Calculated properties

formula; space group; functional; remark; c-axis lattice thermal conductivity at 300 K [W/m·K]
ordered GaP0.4Sb0.6; R3m; PBEsol; doubtful; 11.23